Calculations on orthorhombic UOCl₂ in Pbam, orthorhombic with r2SCAN+U yield a chlorine 3p occupation number per atom of 5.3 and an occupied Cl 3p band center relative to the valence band maximum of -2.66 eV. With B1WC, we obtain for cubic AlAsO₄ in F4̄3m, cubic a theoretical energy band gap of 5.89 eV. Calculations on interstitial N in ZrNBr in R-3m with r2SCAN+rVV10 with HSE06 band edges (remark: further charges may be stable) yield a (+1/-1) transition level above the valence band of 1.01 eV, a (+1/-1) transition level below the conduction band of 1.35 eV, a (-1/-3) transition level above the valence band of 2.08 eV and a (-1/-3) transition level below the conduction band of 0.29 eV. With SevenNet-0 (machine-learned potential), we obtain for tetragonal Cu₃FeTi₄ in P4/mmm, tetragonal (remark: doubtful: it relaxed to a cell whose proportions differ from the given one's by over 8%) a formation energy from the elements of -0.19 eV per atom.